First-principles data

RaSiAs2 (space group I-42d) by r2SCAN+rVV10 → hull distance 8 meV atom⁻¹, cohesive energy 3.89 eV per atom, volumetric mass density 6.00 g/cm^3, formation energy with SOC -0.737 eV per atom
AuCuAg<sub>2</sub>F<sub>6</sub> (space group #2) by DFT-r2SCAN → C24 -3.8 GPa, C25 1.0 GPa, C26 3.4 GPa, C34 1.3 GPa, C35 17.2 GPa, C36 7.3 GPa